Calculated properties

Formula & Space group & Theory & Remark & Frequency of the highest phonon mode [cm^-1] \\
\hline
PdSe$_{2}$ (palladium diselenide) & C2/c & r2SCAN & may be too low, without LO-TO splitting & 249 \\